compound	symmetry	theory	result
NaAlSe2	I4/mcm	HSE	calculated least direct gap 3.51 eV
FeCrO4(OH)	P-1	r²SCAN	calculated least direct gap 1.41 eV
monoclinic KMg(CO3)(HCO3)·H2O	P21/c	PBE0	calculated least direct gap 7.50 eV; density 2.00 g/cm³; energy above competing phases 29 meV/atom
trigonal HgMg2Te3	P3m1	r2SCAN+rVV10	calculated least direct gap 0.96 eV
rhombohedral CoKO2	R-3m	HSE	calculated least direct gap 4.26 eV
La4BiO4I	C2/m	HSE	calculated least direct gap 0.43 eV
CsLi2AsS4	I-42m	HSE	calculated least direct gap 3.10 eV
monoclinic HgPb2O2Br2	C2/m	HSE	calculated least direct gap 3.29 eV